Computed values

r²SCAN+SOC run on Fe8Co2Ga (space group C2/m) finished: dimensionless magnetic hardness (κ) = 0.22, spin-only saturation magnetization μ₀M_s = 2.24 T